Q: What does r²SCAN give for triclinic Cu7TlP16 in No. 1?
A: The magnetic moment per formula unit is 0.00 μB.

Task: estimate the GGA-PBE result for tetragonal CdCoO2 in No. 123 (remark: not the ground state).
Answer: magnetic moment per formula unit 3.00 μB

Q: What does vdW-DF-cx give for MgAs2Te4 in R-3m?
A: The magnetic moment per formula unit is 0.00 μB.

Task: estimate the r²SCAN result for orthorhombic PdZrO4 in No. 65.
Answer: magnetic moment per formula unit 0.00 μB

Q: What does r²SCAN give for tetragonal Sc2WO6 in No. 136?
A: The magnetic moment per formula unit is 0.00 μB.

Task: estimate the r2SCAN+D4 result for AsO2F in P-1.
Answer: magnetic moment per formula unit 0.00 μB

Task: estimate the GGA-PBEsol result for cubic EuAu3 in No. 225 (remark: another spin order may be lower).
Answer: magnetic moment per formula unit 6.73 μB

Task: estimate the r²SCAN result for Y2Ge in Imma (remark: the magnetic order is undecided).
Answer: magnetic moment per formula unit 0.0 μB

Task: estimate the r²SCAN result for L12 Fe3Pt in Pm-3m.
Answer: magnetic moment per formula unit 9.4 μB

Q: What does GGA-PBEsol give for tetragonal SRO (SrRuO3) in No. 140?
A: The magnetic moment per formula unit is 1.72 μB.

Task: estimate the r²SCAN result for orthorhombic EuWB4 in No. 65.
Answer: magnetic moment per formula unit 6.09 μB

Q: What does GGA-PBEsol give for Co4Pt3Ni in Immm?
A: The magnetic moment per formula unit is 8.91 μB.